First-principles data

We ran r²SCAN+U on strontium uranium fluoride (SrUF₆) (space group Fm-3m) and found that its valence-band separation E_v1 − E_v2 within the VBM spin channel is 0.22 eV.
We ran r²SCAN on magnesium manganese sulfide (Mg₃MnS₄) (space group P-43m) and found that its valence-band separation E_v1 − E_v2 within the VBM spin channel is 0.00 eV.